Calculated properties

Crystal; Space group; Theory; Result
CdRbP; No. 194; PBEsol+D3(BJ); "unit cell volume 166.4 Å³; number of atoms in the cell 6; volume per atom 27.73 Å³"
SnIn3; No. 123; r2SCAN meta-GGA; "unit cell volume 106.2 Å³; number of atoms in the cell 4"
CsNdS2; P63/mmc; r2SCAN+rVV10; "unit cell volume 246.3 Å³; number of atoms in the cell 8"
layered perovskite NiK2F4; -; DFT (PBE); "unit cell volume 217.9 Å³; number of atoms in the cell 14; volume per atom 15.56 Å³"
LiBaF3; Pm-3m; optB88-vdW; "unit cell volume 64.75 Å³; number of atoms in the cell 5"
otavite (CdCO3); No. 167; revPBE+D3; unit cell volume (hexagonal axes, Z = 6) 354.9 Å³
CoMoTa2; No. 123; EAM (force field); unit cell volume (Z = 1) 62.58 Å³
PtMgTe; No. 216; r2SCAN+rVV10; "unit cell volume 253.7 Å³; number of atoms in the cell 12"
CuZn3Mg2Sr2Si4; No. 8; PET-OMat-S (machine-learned potential); "unit cell volume 476.6 Å³; number of atoms in the cell 24"
SnAu3; No. 221; r2SCAN meta-GGA; "unit cell volume 76.08 Å³; number of formula units Z 1; volume per atom 19.02 Å³"
PbBaCl4; No. 123; SCAN; unit cell volume (Z = 1) 182.5 Å³
Mg2TlRb2Br7; No. 139; r2SCAN+rVV10; "unit cell volume 752.9 Å³; number of atoms in the cell 24; volume per atom 31.37 Å³"
ScSi2; No. 11; HISS; "unit cell volume (6 atoms) 99.36 Å³; volume per atom 16.56 Å³"
NiNa4OF4; No. 59; r2SCAN+U; "unit cell volume 227.4 Å³; number of atoms in the cell 20"
Ti2S; No. 194; DFT (PBEsol); "unit cell volume 93.14 Å³; number of atoms in the cell 6"
BaAg2Sb2; I4/mmm; r2SCAN meta-GGA; "unit cell volume (30 atoms) 823.8 Å³; volume per atom 27.46 Å³"
ZrSrO3; No. 167; rigid-ion Morse (force field); "unit cell volume (hexagonal axes) 423.5 Å³; number of atoms in the cell 30"
TaZr2HfO8; No. 121; MACE-MPA-0 (machine-learned potential); unit cell volume (24 atoms) 274.7 Å³
ScBa2SbO6; No. 225; PBE0-1/3; "unit cell volume 546.0 Å³; number of formula units Z 4"
LaGe; No. 62; SevenNet-l3i5 (machine-learned potential); "unit cell volume (Z = 4) 216.8 Å³; volume per atom 27.11 Å³"
CuIr2Ba; No. 160; r2SCAN-L; unit cell volume (hexagonal axes, 12 atoms) 276.2 Å³
FeAsS; No. 43; r2SCAN meta-GGA; unit cell volume (48 atoms) 684.5 Å³
O3-CoNaO2; No. 166; r2SCAN meta-GGA; "unit cell volume (hexagonal axes) 111.3 Å³; number of atoms in the cell 12"
La4O3; No. 139; DFT (PBEsol); "unit cell volume 268.1 Å³; number of formula units Z 2"